crystal; space group; functional; result
SrNi2As2O8; R-3; r2SCAN+U; "E above hull 5 meV atom⁻¹; mass density 5.11 g/cm3"
In8Au3Ba3; Immm; r²SCAN; "partial DOS of Ba 5d states at E_F per eV and Ba atom 0.55; partial DOS of Au 5d states at E_F per eV and Au atom 0.077; partial DOS of In 5s states at E_F per eV and In atom 0.086; partial DOS of In 5p states at E_F per eV and In atom 0.34"